DFT results

Formula	Symmetry	Theory	Magnetic moment per atom [μ_B/atom]
ZrMoSi	P-62m	r²SCAN	0.21
Os2TiGa	Fm-3m	r²SCAN	0.00
YTc2	P63/mmc	r²SCAN	0.00
Fe3Ru4Ge	Im-3m	PBE	0.00